DFT results

We ran r²SCAN on Ag5InF8 (I-4) and found that its energy above the hull (EAH) is 14 meV per atom, its cohesive energy (E_coh) is 3.33 eV per atom and its density is 7.25 g/cm3.
When In6I5Br (C2/m) is calculated with r2SCAN+rVV10, the energy above the hull (EAH) is 63 meV per atom, the cohesive energy (E_coh) is 2.55 eV per atom, the density is 5.10 g/cm3 and the formation energy with SOC is -0.480 eV per atom.